Computed values

Task: estimate the HSE06+BSE result for Ba2ZnF6 (I4/mmm) (-1% biaxial strain in the (110) plane).
Answer: exciton binding energy (lowest direct state) 1.589 eV, E_opt (first bright exciton) 7.162 eV and refractive index n at 589 nm with electron-hole interaction 1.625